DFT results

DFT-PBEsol run on MgZn5Se6 (#156) finished: unit cell volume (Z = 1) = 275.4 Å³